With the RPA on formation and cohesion (on r2SCAN's orbitals), we obtain for beta-platinum dioxide a RPA-calculated E_form of -0.52 eV atom⁻¹ and a cohesive energy in the random-phase approximation of 4.02 eV atom⁻¹. When PtO2 (phase not stated) is measured, the formation enthalpy is -134 kJ/mol (298 K).
Calculations on Sr₂LaTaO₆ (P2₁) with the RPA on formation and cohesion (on r2SCAN's orbitals) yield a RPA-calculated E_form of -3.35 eV atom⁻¹.
Calculations on WAl₆Ge (P312) with the RPA on formation and cohesion (on r2SCAN's orbitals) yield a RPA-calculated E_form of -0.017 eV atom⁻¹ and a cohesive energy in the random-phase approximation of 3.97 eV atom⁻¹.
Calculations on CaAgZn (C2/m) with the RPA on formation and cohesion (on r2SCAN's orbitals) yield a RPA-calculated E_form of -0.25 eV atom⁻¹ and a cohesive energy in the random-phase approximation of 2.05 eV atom⁻¹.